DFT results

crystal; space group; functional; remark; calculated VBM–CBM gap [eV]
trigonal BaZrV2O8; P-3m1; DFT-r2SCAN; -; 3.4
cubic praseodymium arsenide; Fm-3m; DFT-HSE06; 4f levels left out; 0.0